As2Te3(100) [C2/m] on SrZrO3(100) [Pm-3m] | r²SCAN+rVV10 with HSE06 band edges | barrier height for holes going from As2Te3 to SrZrO3: 1.81 eV | barrier height for electrons going from SrZrO3 to As2Te3: -2.37 eV
R-3 ZnPtF6(01-12) on Fd-3m Si(110), fit 2 | r²SCAN+rVV10 with HSE06 band edges | barrier height for holes going from ZnPtF6 to Si: -3.15 eV | barrier height for electrons going from Si to ZnPtF6: 0.00561 eV
Pm-3m TlBr(110) on P63/mmc WSe2(0001) | r²SCAN+rVV10 with HSE06 band edges | barrier height for holes going from TlBr to WSe2: -0.611 eV | barrier height for electrons going from WSe2 to TlBr: -0.176 eV
BaMoO4(101) [I4_1/a] on MgF2(101) [P4_2/mnm] | r²SCAN+rVV10 with HSE06 band edges | barrier height for holes going from BaMoO4 to MgF2: 1.73 eV | barrier height for electrons going from MgF2 to BaMoO4: -2.38 eV
BaSi2O5(100) [Pnma] on La2O2Te(101) [I4/mmm] | r²SCAN+rVV10 with HSE06 band edges | barrier height for holes going from BaSi2O5 to La2O2Te: -3.88 eV | barrier height for electrons going from La2O2Te to BaSi2O5: 0.19 eV
B4C(010) [Cm] on BN(0001) [P6_3/mmc] | r²SCAN+rVV10 with HSE06 band edges | barrier height for holes going from B4C to BN: 0.86 eV | barrier height for electrons going from BN to B4C: -0.87 eV
BP(110) [F-43m] on LaAlO3(110) [Pm-3m] | r²SCAN+rVV10 with HSE06 band edges | barrier height for holes going from BP to LaAlO3: 3.03 eV | barrier height for electrons going from LaAlO3 to BP: 0.11 eV
CdSe(100) [F-43m] on CuI(100) [F-43m], fit 2 | r²SCAN+rVV10 with HSE06 band edges (remark: not checked against measurements) | barrier height for holes going from CdSe to CuI: -1.02 eV | barrier height for electrons going from CuI to CdSe: -2.19 eV